Simulation summary

At the r2SCAN+rVV10 level, triclinic C11H12F6 (#2) shows a conventional cell volume of 516.2 Å³, a number of atoms in the cell of 58 and a volume per atom of 8.900 Å³.
According to r2SCAN+U, monoclinic WAlGdO6 (#7) has a conventional cell volume (Z = 2) of 209.5 Å³.
At the PBEsol+D3(BJ) level, rhombohedral germanium phosphide (GeP) (#166) shows a conventional cell volume (hexagonal axes, Z = 6) of 241.3 Å³.
According to r2SCAN, tetragonal Sc4Y2Ge3O2 (#139) has a conventional cell volume (Z = 2) of 414.7 Å³.